r2SCAN meta-GGA predicts that CaPd2F11 (space group I4/mcm, no. 140) has a mean Bader effective charge QB of Ca of 1.75 e, a mean Bader effective charge QB of Pd of 2.02 e and a mean Bader effective charge QB of F of -0.53 e. r2SCAN+rVV10 predicts that Y8Bi3SbTe4 (space group R-3m, no. 166) has a mean Bader effective charge QB of Y of 1.68 e, a mean Bader effective charge QB of Bi of -1.79 e, a mean Bader effective charge QB of Sb of -1.91 e and a mean Bader effective charge QB of Te of -1.54 e. r2SCAN meta-GGA predicts that MgAg6 (space group R-3m) has a mean Bader effective charge QB of Mg of 1.57 e and a mean Bader effective charge QB of Ag of -0.26 e. r2SCAN+U gives Ga2AlCrO6 (space group R3, no. 146) a mean Bader effective charge QB of Ga of 1.99 e, a mean Bader effective charge QB of Al of 2.59 e, a mean Bader effective charge QB of Cr of 1.88 e and a mean Bader effective charge QB of O of -1.41 e. r2SCAN meta-GGA predicts that CaPdZnGe2 (space group I-4m2, no. 119) has a mean Bader effective charge QB of Ca of 1.41 e, a mean Bader effective charge QB of Pd of -0.64 e, a mean Bader effective charge QB of Zn of 0.24 e and a mean Bader effective charge QB of Ge of -0.51 e. r2SCAN meta-GGA gives Ti5In4Al (space group P4/mmm, no. 123) a mean Bader effective charge QB of Ti of 0.83 e, a mean Bader effective charge QB of In of -0.84 e and a mean Bader effective charge QB of Al of -0.80 e. r2SCAN meta-GGA predicts that La3Cu4In2 (space group C2/m, no. 12) has a mean Bader effective charge QB of La of 1.32 e, a mean Bader effective charge QB of Cu of -0.68 e and a mean Bader effective charge QB of In of -0.62 e. r2SCAN+rVV10 predicts that C12H14Br2SiZr (space group C2/c, no. 15) has a mean Bader effective charge QB of Zr of 2.11 e, a mean Bader effective charge QB of Si of 2.94 e, a mean Bader effective charge QB of C of -0.39 e, a mean Bader effective charge QB of H of 0.07 e and a mean Bader effective charge QB of Br of -0.64 e.